Calculated properties

## Co2Pd3Ni (P3m1)
r2SCAN results
remark: another spin order may be lower
magnetic moment: 5.42 μB/formula unit

## AgAuSe (C2/m)
r2SCAN results
magnetic moment: 0.00 μB/formula unit

## Ta2CoAl4 (Cm)
MS-PBEl results
remark: another spin order may be lower
magnetic moment: 1.50 μB/formula unit

## Co13Pd3 (Amm2)
r2SCAN results
magnetic moment per formula unit: 25.04 μB

## Sr8ScV3O16 (P-1)
r²SCAN+U results
remark: the magnetic order is undecided
magnetic moment: 2.00 μB per formula unit

## rhombohedral perovskite BiAlO3
optB86b-vdW results
net moment per formula unit: 0.00 μB

## Tl2ZnPu3O12 (P-1)
r²SCAN+U results
magnetic moment per formula unit: 2.00 μB

## CoFe (Pm-3m)
PBE results
total spin moment per formula unit: 4.52 μB

## Ni3Ag3O4 (R-3m)
PBEsol results
remark: another spin order may be lower
total spin moment per formula unit: 0.94 μB

## VSnSe4 (P2/m)
r2SCAN results
remark: another spin order may be lower
magnetic moment: 1.08 μB per formula unit

## AgGePH3I2Br (Cc)
HSE06 results
total magnetization per formula unit: 0.00 Bohr magnetons

## VCoB (Pmma)
r2SCAN results
net magnetic moment: 1.54 μB/formula unit

## BaPbTc2O8 (C2/m)
r2SCAN results
magnetic moment: 0.00 μB per formula unit

## ReWCr10 (C2/m)
r2SCAN results
remark: doubtful
magnetic moment per formula unit: 0.30 μB

## NaPuTe2 (R-3m)
r²SCAN+rVV10 results
net magnetisation: 5.0 μB per formula unit

## CsOsTeO6 (Imma)
r2SCAN results
net magnetic moment: 0.00 μB/formula unit

## Mn4Ru2Al3Ga3 (I4/mmm)
PBEsol results
remark: another spin order may be lower
magnetic moment: 8.43 μB per formula unit

## La2CuFeO6 (R-3)
r²SCAN+U results
magnetic moment: 3.0 μB/formula unit

## Sc2Ta2C3N (I4/mmm)
r2SCAN results
net magnetic moment: 0.00 μB/formula unit

## Fe7O4(PO4)4 (P-1)
r²SCAN+U results
magnetic moment: 4.00 μB/formula unit

## UZr3C4 (Cmmm)
r2SCAN results
remark: the magnetic order is undecided
net magnetisation: 0.00 μB per formula unit

## Zr3FeO (Pm-3m)
BLYP results
remark: not the ground state
net magnetic moment: 2.41 μB/formula unit

## Er4Ir3Pt9 (Pm-3m)
r2SCAN results
remark: 4f moments left out
total magnetic moment: 0.00 μB per formula unit

## Ni4In2RhSbO12 (R3)
r2SCAN results
remark: the magnetic order is undecided
total magnetic moment per formula unit: 6.0 μB

## BaLaTi4As4O2 (P4/mmm)
r2SCAN results
net magnetic moment: 0.00 μB/formula unit

## monoclinic potassium chlorate
r²SCAN+rVV10 results
total magnetization per formula unit: 0.00 Bohr magnetons

## GdPt3 (Pm-3m)
r2SCAN results
remark: other calculations of this phase find no net moment
total magnetic moment per formula unit: 7.02 μB

## BaRh2 (Fd-3m)
PBEsol results
total spin moment per formula unit: 0.00 μB

## Tm2GeTe4 (P1)
r²SCAN+rVV10 results
remark: 4f moments left out
total magnetic moment: 0.00 μB/formula unit

## lithium osmate (Pnna)
r2SCAN results
net magnetic moment: 0.00 μB/formula unit

## EuHf(PO4)2 (C2/m)
r2SCAN results
magnetic moment: 7.00 μB per formula unit

## ScCoPdIn (F-43m)
LDA (VWN) results
remark: other calculations of this phase find no net moment
total magnetic moment: 0.50 μB per formula unit